Calculated properties

[r2SCAN] YMn4Ga4Al4 (space group I4/mmm): volume = 15.6 Å³ per atom
[r2SCAN] W2C (space group P-31m): share of the equilibrium shape on {0001} = 7.6 %
[r2SCAN] PbSn3O8 (space group Pm, monoclinic), +2% (001) biaxial strain: onset of strong absorption (10 per μm) = 2.523 eV, reflectance at 589 nm = 18.40 %, refractive index at 589 nm = 2.461, refractive index at 193 nm = 1.953, extinction coefficient at 193 nm = 0.691
[r2SCAN] Nb2B3 (space group Cmcm, orthorhombic): mean phonon frequency (Nb) = 225 cm-1, mean phonon frequency (B) = 595 cm-1
[r2SCAN] Cu2Sc2P3 (space group C2/m, monoclinic): electrons per atom (filled shells, Sc 3d) = 1.9, band centre from the Fermi level (filled shells, Sc 3d) = -3.16 eV, electrons per atom (filled shells, Cu 3d) = 9.7, band centre from the Fermi level (filled shells, Cu 3d) = -3.83 eV, electrons per atom (filled shells, P 3p) = 4.1, band centre from the Fermi level (filled shells, P 3p) = -4.11 eV
[HSE06] AlLi3N2 (space group Ia-3, cubic), native nitrogen interstitial: transition level above valence band (+2/+1) = 0.41 eV, transition level below conduction band (+2/+1) = 3.74 eV, transition level above valence band (+1/0) = 1.46 eV, transition level below conduction band (+1/0) = 2.69 eV, transition level above valence band (0/-1) = 2.69 eV, transition level below conduction band (0/-1) = 1.45 eV
[HSE06] Ti10BaO20 (space group P-1, triclinic), (01-1) facet, outermost layer Ba, subsurface 5 O, from the bulk band edges: surface electron affinity = 3.10 eV
[r2SCAN] Cs2TlAlF6 (space group Fm-3m): formation energy = -3.21 eV per atom
[r2SCAN] AlZn15Ag4 (space group P4/mmm, tetragonal): unscreened plasma energy of free electrons = 8.06 eV, least unscreened plasma energy over polarisations = 7.04 eV, lowest plasmon = 11.40 eV, plasmonic quality −ε1/ε2 at 633 nm = 2.3, sunlight absorbed by an opaque piece = 13 %, daylight through a 10 nm film = 21 %
[PBEsol] Li3NaK8As4 (space group Imm2, orthorhombic): mean electron effective mass = 0.12 electron masses
[r²SCAN+rVV10] Hg2KCs3F9 (space group P-3m1, trigonal): formation energy = -2.36 eV per atom
[HSE06+SOC] AuAsO4 (space group C2/c, monoclinic), holes: Seebeck coefficient at 600 K (doping 1e+18 per cm³) = 793 μV/K, Seebeck coefficient at 600 K (doping 1e+19 per cm³) = 594 μV/K, Seebeck coefficient at 600 K (doping 1e+20 per cm³) = 397 μV/K, Seebeck coefficient at 600 K (doping 1e+21 per cm³) = 204 μV/K
[r2SCAN] Ni2Y5Sb (space group I4/mcm, tetragonal): quadrupole coupling size (Sb) = 11.2 MHz, highest NQR line (Sb) = 3.35 MHz
[r²SCAN+rVV10 and r²SCAN] Cs2SiSe4 (space group C2/m): electron Frohlich coupling = 4.81, electron polaron binding = 74 meV, mean longitudinal polar phonon = 14 meV
[r²SCAN+U] Cu2Ag3F7 (space group I4/mmm, tetragonal): volume = 13.2 Å³ per atom
[r2SCAN] Cs3P6N11 (space group P4132, cubic): electrons per atom (filled shells, Cs 5p) = 6.0, band centre from the valence band top (filled shells, Cs 5p) = -7.45 eV, electrons per atom (filled shells, P 3p) = 1.5, band centre from the valence band top (filled shells, P 3p) = -6.85 eV, electrons per atom (filled shells, N 2p) = 4.4, band centre from the valence band top (filled shells, N 2p) = -3.48 eV
[r2SCAN] Pd8P2Te (space group C2/m, monoclinic): states at the Fermi level = 0.37 per eV per atom
[r²SCAN+rVV10] Ti4MnTe8 (space group C2/m, monoclinic): states at the Fermi level per eV per atom of its element (Mn 3d) = 0.17, states at the Fermi level per eV per atom of its element (Ti 3d) = 1.05, states at the Fermi level per eV per atom of its element (Te 5s) = 0.006, states at the Fermi level per eV per atom of its element (Te 5p) = 0.15
[r2SCAN] parakeldyshite (ZrNa2Si2O7) (space group P-1, triclinic): rms displacement along one axis at 0 K (Na) = 0.071 Å, rms displacement along one axis at 0 K (Zr) = 0.033 Å, rms displacement along one axis at 0 K (Si) = 0.041 Å, rms displacement along one axis at 0 K (O) = 0.059 Å
[r²SCAN+rVV10] amorphous Sb48Te29Se23 (remark: a learned potential made the glass; this method failed its lab check; its conductivities tend to be low): Allen-Feldman thermal conductivity at 300 K = 0.172 W/(m K), thermal diffusivity at 300 K = 0.141 mm²/s
[r²SCAN+rVV10 with HSE06 band edges] Ge2Sb2Te5(0001)/Bi2Ti4O11(100) stack: valence offset (film less substrate) = 1.99 eV, conduction offset (film less substrate) = -1.23 eV
[PBEsol] Na2GeMoN4 (space group I-4, tetragonal), under uniaxial strain of -0.8% in the [001] direction: lowest optical phonon at the zone centre (negative if imaginary) = 125.6 cm⁻¹, mean electronic relative permittivity = 5.659, long-wavelength refractive index (mean over directions) = 2.379, birefringence (extraordinary less ordinary index) = 0.014
[CHGNet 0.3.0 (machine-learned potential)] AlPd3Ag5 (space group Imm2, orthorhombic), +2.4% (010) biaxial strain: energy relative to the unstrained cell = 6.987 meV/atom, mean in-plane stress, positive in tension = 2.709 GPa
[r2SCAN] AgCu7 (space group Cmmm, orthorhombic): plasma frequency = 8.60 eV, rms Fermi velocity = 11.0 ×10⁵ m/s, resistivity times mean free path = 7.50 ×10⁻¹⁶ Ω m², lowest plasma frequency = 8.54 eV, highest plasma frequency = 8.72 eV, resistivity times mean free path along best axis = 7.35 ×10⁻¹⁶ Ω m²